DFT results

[r2SCAN+rVV10] Cl5OsTl (P-1): conventional cell volume = 344.7 Å³, number of atoms in the cell = 14, volume per atom = 24.62 Å³
[DFT (LDA)] SnSeTe (P-3m1): conventional cell volume (Z = 2) = 164.1 Å³
[DFT-PBEsol] Ba4GeSe4SiTe4 (Pm): conventional cell volume = 456.3 Å³, number of formula units Z = 1, volume per atom = 32.59 Å³
[revPBE+D3(BJ)-ATM] ordered Sc0.5In0.5N (P3m1): conventional cell volume (4 atoms) = 59.56 Å³, volume per atom = 14.89 Å³